Calculated properties

Crystal	Space group	Method	Remark	Result
orthorhombic Cs₄AuH₃	Fmmm	SevenNet-0 (machine-learned potential)	-	unit cell volume (Z = 8) 2437 Å³
cubic LiLa₃N	Pm3̄m	r²SCAN+rVV10	-	unit cell volume (Z = 1) 136.2 Å³
rhombohedral Hg₃Cd₂Se₅	R3m	SevenNet-0 (machine-learned potential)	-	unit cell volume (hexagonal axes) 914.9 Å³; number of formula units Z 3
tetragonal NaBaSF	P4/nmm	DFT (PBEsol)	-	unit cell volume (Z = 2) 175.4 Å³
Zr2Mo3Ir	P63/mmc	r2SCAN meta-GGA	-	unit cell volume (Z = 2) 212.9 Å³
tetragonal Au₃BiSe₄	I4̄2m	r2SCAN meta-GGA	-	volume of the unit cell (16 atoms) 442.6 Å³
orthorhombic tin (Sn)	Cmcm	r2SCAN meta-GGA	doubtful: it relaxed to a cell whose proportions differ from the given one's by over 8%	unit-cell volume 113.4 Å³; number of atoms in the cell 4
rhombohedral Zr₂CN	R3̄m	r2SCAN meta-GGA	-	volume of the unit cell (hexagonal axes, 12 atoms) 151.0 Å³; volume per atom 12.58 Å³
monoclinic Mg₂Ge₂P₃Sb	C2	HISS+SOC	-	cell volume V 379.2 Å³; number of atoms in the cell 16
orthorhombic tin(II) sulfide (SnS)	Cmce	DFT-LDA	-	conventional cell volume 376.3 Å³; number of atoms in the cell 16; volume per atom 23.52 Å³
wurtzite MgSe	P63mc	DFT (PBEsol)	-	volume of the conventional unit cell (Z = 2) 104.6 Å³; volume per atom 26.14 Å³
orthorhombic potassium aurate (KAuO₂)	Pmmm	r2SCAN meta-GGA	-	cell volume 63.48 Å³; number of atoms in the cell 4